DFT results

formula; symmetry; functional; RI (long-wavelength limit); electronic part of the relative permittivity (εel); index of refraction at 589 nm; long-wavelength birefringence; birefringence value (Δn) at λ = 589 nm; direct optical absorption onset E_onset at 1 μm⁻¹ [eV]
TaCu3Te2S2; Cmm2; r2SCAN shifted to the HSE06 gap; 2.75; 7.58; 3.09; 0.188; 0.298; 2.61
PuCe2Ca3N6; C2/m; r2SCAN shifted to the HSE06 gap; 2.79; 7.79; 3.30; 0.395; 0.623; 1.88